First-principles data

| compound | space group | theory | result |
|---|---|---|---|
| fcc In | - | PBE | conventional cell volume (4 atoms) 108.9 Å³ |
| Fe3Li2TeO8 | P6_3mc | MACE-MPA-0 (machine-learned potential) | volume of the unit cell (28 atoms) 313.9 Å³ |
| AlInPAs | P3m1 | optB88-vdW | volume of the conventional unit cell 100.0 Å³; number of formula units Z 1; volume per atom 25.00 Å³ |
| ordered Mg0.25Zn0.75Se | P3m1 | PET-OMat-S (machine-learned potential) | unit cell volume (8 atoms) 195.6 Å³ |